Formula; Space group; Method; Result; experiment
VMo; Cmmm; r²SCAN; "D_calc 8.47 g/cm³; cohesion energy 5.25 eV per atom; total DOS at the Fermi energy 0.82 per eV per atom"; -
ordered LaSb₀.₂₅P₀.₇₅; Pm3̄m; PBEsol; "D_calc 5.612 g/cm³; mean NN distance 3.054 Å; cell parameter a 6.108 Å; average distance from P to its 6 nearest neighbors 3.054 Å; average distance from Sb to its 6 nearest neighbors 3.054 Å"; -
CuV2O6; P-1; r²SCAN; "D_calc 3.93 g/cm³; formation energy with respect to competing phases -10 meV/atom; cohesion energy 5.49 eV per atom"; -
La4Pt2Au; I-42d; r²SCAN; "D_calc 9.66 g/cm³; formation energy with respect to competing phases 33 meV/atom; cohesion energy 5.34 eV per atom; total DOS at the Fermi energy 1.19 per eV per atom"; -
NaNb₃O₆; Immm; r²SCAN; "D_calc 5.53 g/cm³; formation energy with respect to competing phases -18 meV/atom; cohesion energy 6.45 eV per atom; total DOS at the Fermi energy 0.10 per eV per atom"; -
Sc₃SnB₅; P6̄m2; PBE; "D_calc 4.60 g/cm³; formation energy with respect to competing phases 38 meV/atom; cohesion energy 5.94 eV per atom; total DOS at the Fermi energy 0.38 per eV per atom"; -
anti-PbO-type CoSe; -; PBE; "D_calc 5.98 g/cm³; formation energy with respect to competing phases 6 meV/atom; cohesion energy 4.08 eV per atom; total DOS at the Fermi energy 1.37 per eV per atom"; "CoSe (NiAs type, P63/mmc): density 7.65 g/cm³; CoSe (P63/mmc): cohesive energy 721 kJ/mol (heats of formation)"
Sr₂LuSbO₆; R3̄; r²SCAN; "D_calc 6.86 g/cm³; formation energy with respect to competing phases -78 meV/atom; cohesion energy 5.70 eV per atom"; Sr2LuSbO6 (cubic, Fm-3m): density 6.9 g/cm³
LuScW2N6; R3; r2SCAN+rVV10; "D_calc 9.52 g/cm³; formation energy with respect to competing phases 44 meV/atom; cohesion energy 6.62 eV per atom"; -
FeAl₃O₆; R3; r2SCAN+U; "D_calc 4.34 g/cm³; formation energy with respect to competing phases 28 meV/atom"; -
TiCuGaAs; P4/nmm; r2SCAN+rVV10; "D_calc 7.09 g/cm³; cohesion energy 4.14 eV per atom; total DOS at the Fermi energy 0.619 per eV per atom"; -
C15 ScFe₂; -; r²SCAN; "D_calc 5.96 g/cm³; formation energy with respect to competing phases -76 meV/atom; cohesion energy 4.62 eV per atom; total DOS at the Fermi energy 0.63 per eV per atom"; -